Simulation summary

According to DFT (LDA), Ge₃C in P3m1 has a cell volume (4 atoms) of 67.43 Å³. According to MACE-MPA-0+D3(BJ) (machine-learned potential), RuSc₂LaO₆ in R3 has a conventional cell volume (hexagonal axes, 30 atoms) of 379.1 Å³. According to DFT-PBE, TaNbN in P4/nmm has a volume of the unit cell (6 atoms) of 79.45 Å³. At the DFT (r2SCAN) level, ZnNpGe₂ in P4/mmm shows a unit cell volume of 76.64 Å³, a number of formula units Z of 1 and a volume per atom of 19.16 Å³. At the DFT (r2SCAN) level, Au₃NaCs₂F₁₂ in R3̄ shows a volume of the unit cell (hexagonal axes, Z = 3) of 972.0 Å³. At the GFN1-xTB (tight binding) level, Ga₃PAs₂ in Imm2 shows a volume of the unit cell of 281.5 Å³ and a number of formula units Z of 2. According to MACE-MPA-0 (machine-learned potential), SnSiGe₂ in P3m1 has a unit cell volume of 303.1 Å³, a number of formula units Z of 3 and a volume per atom of 25.26 Å³. At the r2SCAN+rVV10 level, In₅LiSe₄S₄ in P4̄2m shows a cell volume (14 atoms) of 367.2 Å³. According to DFT-PBEsol, ZnCdMgO₃ in Cm has a volume of the unit cell (24 atoms) of 315.8 Å³ and a volume per atom of 13.16 Å³. According to DFT-PBE, AlYLa₂O₆ in R3̄ has a unit cell volume (hexagonal axes, 30 atoms) of 399.4 Å³. At the r2SCAN-L level, Mo5NbRh2 in P-4m2 shows a volume of the conventional unit cell of 125.7 Å³, a number of formula units Z of 1 and a volume per atom of 15.71 Å³. According to hybrid DFT (HSE06), Cd3MgSe4 in R3m has a cell volume (hexagonal axes) of 680.0 Å³ and a number of formula units Z of 3. At the r2SCAN+rVV10 level, Cs4CrReP4 in C2/m shows a unit cell volume of 1293 Å³, a number of formula units Z of 4 and a volume per atom of 32.32 Å³. At the DFT (r2SCAN) level, NiPdCaSrAs₄ in P1 shows a volume of the unit cell of 327.6 Å³ and a number of formula units Z of 2. According to DFT-PBEsol, Sn₂TiBa₃O₉ in P3̄m1 has a unit cell volume (Z = 1) of 202.3 Å³. At the hybrid DFT (HSE06) level, AlInAuCuTe₄ in I4̄ shows a cell volume V (Z = 2) of 484.1 Å³. At the PBE+U level, VO in R3̄m shows a cell volume (hexagonal axes) of 62.95 Å³ and a number of formula units Z of 3. According to DFT-PBE, MgAs₂O₆ in P3̄1m has a cell volume of 93.69 Å³ and a number of formula units Z of 1. At the r2SCAN+rVV10 level, Ga₈In₇VSb₁₆ in I4̄2m shows a unit-cell volume (Z = 2) of 1993 Å³. At the DFT (r2SCAN) level, RuV₂ in P3̄m1 shows a unit cell volume of 40.17 Å³ and a number of formula units Z of 1. According to r2SCAN+U, W₂VO₆ in P4₂/mnm has a unit cell volume of 200.5 Å³ and a number of formula units Z of 2. At the DFT (LDA) level, ZnSr in R3̄m shows a unit cell volume (hexagonal axes, Z = 6) of 374.3 Å³ and a volume per atom of 31.19 Å³. At the DFT (r2SCAN) level, CrTaTi₄B₄ in P3m1 (remark: doubtful) shows a volume of the conventional unit cell (10 atoms) of 135.5 Å³. At the DFT (r2SCAN) level, PbNbBa₂O₆ in Amm2 shows a volume of the conventional unit cell (Z = 2) of 325.8 Å³ and a volume per atom of 16.29 Å³. According to DFT-PBEsol, Cd₄SeTe₃ in R3̄m has a cell volume V (hexagonal axes) of 618.6 Å³ and a number of formula units Z of 3. According to DFT (r2SCAN), NaI in P63/mmc has a cell volume (4 atoms) of 164.3 Å³. At the DFT (r2SCAN) level, La2Co in R-3m shows a unit-cell volume (hexagonal axes, Z = 3) of 266.0 Å³ and a volume per atom of 29.56 Å³. At the DFT (r2SCAN) level, Ho5Th3Ir2Al2 in F-43m shows a cell volume V of 2466 Å³ and a number of formula units Z of 8. According to r2SCAN+rVV10, cubic SnRb₂Br₆ has a volume of the conventional unit cell of 1186 Å³, a number of atoms in the cell of 36 and a volume per atom of 32.95 Å³. According to r2SCAN+U, K2Cr2O7 in C2/c has a unit cell volume of 709.7 Å³ and a number of formula units Z of 4. At the MACE-MPA-0 (machine-learned potential) level, MnGa2O4 in Fd-3m shows a volume of the unit cell of 634.4 Å³ and a number of formula units Z of 8. According to DFT (r2SCAN), BiFe₆Sc₁₂ in Im3̄ has a unit cell volume of 761.1 Å³ and a number of atoms in the cell of 38.